Calculated properties

We ran PBEsol+DMFT at 600 K with a fixed double counting on Ti9In3O2 (space group C2/m) and found that its magnetic ions' share of the states at the poorer edge of the gap by DMFT, taken as 0 if there is no gap or a wide band sets it is 0.00 %. When VRuAs (space group Pnma, No. 62) (double counting: fixed, bands: pbesol, kelvin: 600) is calculated with PBEsol+DMFT at 600 K with a fixed double counting, the magnetic ions' share of the states at the poorer edge of the gap by DMFT, taken as 0 if there is no gap or a wide band sets it is 0.00 %. We ran r2SCAN+DMFT at 600 K with a fixed double counting on TiNb2C2 (space group R-3m, No. 166) (double counting: fixed, bands: r2scan, kelvin: 600) and found that its magnetic ions' share of the states at the poorer edge of the gap by DMFT, taken as 0 if there is no gap or a wide band sets it is 0.00 %. When Nb6Mo5Rh (space group Immm, No. 71) (u: 4.5, double counting: fixed, kelvin: 600) is calculated with PBEsol+DMFT at 600 K with U = 4.5 eV and a fixed double counting, the magnetic ions' share of the states at the poorer edge of the gap by DMFT, taken as 0 if there is no gap or a wide band sets it is 0.00 %. When V5Ge3B (space group P63/mcm) is calculated with PBEsol+DMFT at 600 K with a fixed double counting, the magnetic ions' share of the states at the poorer edge of the gap by DMFT, taken as 0 if there is no gap or a wide band sets it is 0.00 %. We ran r2SCAN+DMFT at 600 K with a fixed double counting on NbMn4P5 (space group P-6m2, No. 187) (double counting: fixed, bands: r2scan, kelvin: 600) and found that its magnetic ions' share of the states at the poorer edge of the gap by DMFT, taken as 0 if there is no gap or a wide band sets it is 0.00 %. We ran PBEsol+DMFT at 600 K with a fixed double counting on Cr3Rh3S8 (space group P-1, No. 2) and found that its magnetic ions' share of the states at the poorer edge of the gap by DMFT, taken as 0 if there is no gap or a wide band sets it is 0.00 % and its mean lasting moment of the Cr atoms by DMFT is 3.20 μB. When NaCa3Mn8Si8 (space group P4/mmm, No. 123) (double counting: fixed, bands: r2scan, kelvin: 600) is calculated with r2SCAN+DMFT at 600 K with a fixed double counting, the magnetic ions' share of the states at the poorer edge of the gap by DMFT, taken as 0 if there is no gap or a wide band sets it is 0.00 %. We ran PBEsol+DMFT at 600 K with a fixed double counting on RbFeRh2O6 (space group R-3) (double counting: fixed, kelvin: 600) and found that its magnetic ions' share of the states at the poorer edge of the gap by DMFT, taken as 0 if there is no gap or a wide band sets it is 0.00 %. We ran r2SCAN+DMFT at 600 K with a fixed double counting on CoBi3 (space group P21/c, No. 14) and found that its magnetic ions' share of the states at the poorer edge of the gap by DMFT, taken as 0 if there is no gap or a wide band sets it is 0.00 %. We ran r2SCAN+DMFT at 600 K with a fixed double counting on Fe3Ni2 (space group P4/mmm, No. 123) and found that its magnetic ions' share of the states at the poorer edge of the gap by DMFT, taken as 0 if there is no gap or a wide band sets it is 0.00 %. When Mn3Ga2Al2 (space group C2/m, No. 12) is calculated with r2SCAN+DMFT at 600 K with a fixed double counting, the magnetic ions' share of the states at the poorer edge of the gap by DMFT, taken as 0 if there is no gap or a wide band sets it is 0.00 %. When Fe3Pt4Al (space group P4/mmm, No. 123) (double counting: fixed, kelvin: 600) is calculated with r2SCAN+DMFT at 600 K with a fixed double counting, the magnetic ions' share of the states at the poorer edge of the gap by DMFT, taken as 0 if there is no gap or a wide band sets it is 0.00 %. When MnPt3Cu4 (space group Immm, No. 71) (double counting: fixed, bands: pbesol, kelvin: 600) is calculated with PBEsol+DMFT at 600 K with a fixed double counting, the magnetic ions' share of the states at the poorer edge of the gap by DMFT, taken as 0 if there is no gap or a wide band sets it is 0.00 % and the mean lasting moment of the Mn atoms by DMFT is 3.92 μB. When Ni2Pd4Cu3 (space group I4/mmm, No. 139) (double counting: fixed, bands: pbesol, kelvin: 600) is calculated with PBEsol+DMFT at 600 K with a fixed double counting, the magnetic ions' share of the states at the poorer edge of the gap by DMFT, taken as 0 if there is no gap or a wide band sets it is 0.00 %. We ran PBEsol+DMFT at 600 K with a fixed double counting on CoRu3As8 (space group P2/m, No. 10) (double counting: fixed, bands: pbesol, kelvin: 600) and found that its magnetic ions' share of the states at the poorer edge of the gap by DMFT, taken as 0 if there is no gap or a wide band sets it is 0.00 %.